Task: estimate the r2SCAN meta-GGA result for ordered SrS0.5Se0.5 (#123).
Answer: mean long-wavelength refractive index 2.116 and ne − no -0.003